Calculated properties

Task: estimate the r²SCAN result for HfAsSe (Immm, orthorhombic).
Answer: interband imaginary permittivity ε″ at 0.5 eV 29, interband imaginary permittivity ε″ at 0.75 eV 12, interband imaginary permittivity ε″ at 1 eV 9.5, interband imaginary permittivity ε″ at 1.25 eV 9.6, interband imaginary permittivity ε″ at 1.5 eV 13 and interband imaginary permittivity ε″ at 2 eV 13

Task: estimate the r2SCAN+U result for NiFeO₃ (R3, rhombohedral) (temp. 300 K).
Answer: phonon thermal conductivity in the a direction inside one 100 nm grain 7.4 W/m·K, b-axis lattice thermal conductivity of a single 100 nm grain 7.4 W/m·K and c-axis lattice thermal conductivity of a single 100 nm grain 7.0 W/m·K

Q: What does HSE06 give for C₁₂H₁₁ClN₄O₄ (P1̄, triclinic)?
A: The calculated smallest valence-to-conduction band separation at the same k-point is 2.82 eV and the calculated electronic band gap Eg with SOC included is 2.79 eV.

Q: What does r²SCAN give for SrMg₅Si₂ (Immm, orthorhombic)?
A: The small-sphere absorption in water over the 400–700 nm range is 10 μm²/μm³ and the small-sphere absorption in water over the 700–1350 nm range is 4.1 μm²/μm³.